According to r²SCAN+U, monoclinic LaCo₃O₆ (space group No. 12) (300 K) has a lattice thermal conductivity along the a axis within a single 100 nm grain of 30 W m-1 K-1, a lattice thermal conductivity along the b axis within a single 100 nm grain of 25 W m-1 K-1 and a lattice thermal conductivity κL of an individual 100 nm crystallite along the c axis of 7.7 W m-1 K-1. At the r²SCAN+U+rVV10 level, trigonal MnHfBr₆ (space group No. 163) (300 K) shows a lattice thermal conductivity along the a axis within a single 100 nm grain of 1.0 W m-1 K-1, a lattice thermal conductivity along the b axis within a single 100 nm grain of 1.0 W m-1 K-1 and a lattice thermal conductivity κL of an individual 100 nm crystallite along the c axis of 0.37 W m-1 K-1. According to r²SCAN, rhombohedral Ba₃Ru₂O₉ (space group No. 167) (300 K) has a lattice thermal conductivity along the a axis within a single 100 nm grain of 1.4 W m-1 K-1, a lattice thermal conductivity along the b axis within a single 100 nm grain of 1.4 W m-1 K-1 and a lattice thermal conductivity κL of an individual 100 nm crystallite along the c axis of 1.5 W m-1 K-1. At the r²SCAN+U+rVV10 level, CdI2-type nickel(IV) oxide (600 K) shows a lattice thermal conductivity along the a axis within a single 100 nm grain of 99 W m-1 K-1, a lattice thermal conductivity along the b axis within a single 100 nm grain of 99 W m-1 K-1 and a lattice thermal conductivity κL of an individual 100 nm crystallite along the c axis of 1.5 W m-1 K-1. At the r²SCAN level, triclinic Y₂CuGe₄O₁₂ (space group No. 2) (300 K) shows a lattice thermal conductivity along the a axis within a single 100 nm grain of 3.0 W m-1 K-1, a lattice thermal conductivity along the b axis within a single 100 nm grain of 2.9 W m-1 K-1 and a lattice thermal conductivity κL of an individual 100 nm crystallite along the c axis of 2.9 W m-1 K-1. At the r²SCAN+U level, Ni2CoTeO6 (space group R3) (at 300 K) shows a lattice thermal conductivity along the a axis within a single 100 nm grain of 6.2 W m-1 K-1, a lattice thermal conductivity along the b axis within a single 100 nm grain of 6.2 W m-1 K-1 and a lattice thermal conductivity κL of an individual 100 nm crystallite along the c axis of 5.9 W m-1 K-1. At the r²SCAN level, MnScInS4 (space group Imma) (at 600 K) shows a lattice thermal conductivity along the a axis within a single 100 nm grain of 1.6 W m-1 K-1, a lattice thermal conductivity along the b axis within a single 100 nm grain of 1.9 W m-1 K-1 and a lattice thermal conductivity κL of an individual 100 nm crystallite along the c axis of 1.6 W m-1 K-1. According to r²SCAN, defect chalcopyrite cobalt thiogallate (600 K) has a lattice thermal conductivity along the a axis within a single 100 nm grain of 3.9 W m-1 K-1, a lattice thermal conductivity along the b axis within a single 100 nm grain of 3.9 W m-1 K-1 and a lattice thermal conductivity κL of an individual 100 nm crystallite along the c axis of 5.1 W m-1 K-1. At the r²SCAN+rVV10 level, triclinic NiGa₂Te₄ (space group No. 1) (600 K) shows a lattice thermal conductivity along the a axis within a single 100 nm grain of 0.93 W m-1 K-1, a lattice thermal conductivity along the b axis within a single 100 nm grain of 0.96 W m-1 K-1 and a lattice thermal conductivity κL of an individual 100 nm crystallite along the c axis of 1.1 W m-1 K-1. According to r²SCAN, trigonal BaPtTeO₆ (space group No. 149) (300 K) has a lattice thermal conductivity along the a axis within a single 100 nm grain of 7.4 W m-1 K-1, a lattice thermal conductivity along the b axis within a single 100 nm grain of 7.4 W m-1 K-1 and a lattice thermal conductivity κL of an individual 100 nm crystallite along the c axis of 2.7 W m-1 K-1. According to r²SCAN, orthorhombic MgZnSnO₄ (space group No. 74) (300 K) has a lattice thermal conductivity along the a axis within a single 100 nm grain of 8.8 W m-1 K-1, a lattice thermal conductivity along the b axis within a single 100 nm grain of 11 W m-1 K-1 and a lattice thermal conductivity κL of an individual 100 nm crystallite along the c axis of 7.3 W m-1 K-1. At the r²SCAN+rVV10 level, orthorhombic Ba₂LaInS₅ (space group No. 36) (300 K) shows a lattice thermal conductivity along the a axis within a single 100 nm grain of 2.0 W m-1 K-1, a lattice thermal conductivity along the b axis within a single 100 nm grain of 0.53 W m-1 K-1 and a lattice thermal conductivity κL of an individual 100 nm crystallite along the c axis of 0.74 W m-1 K-1.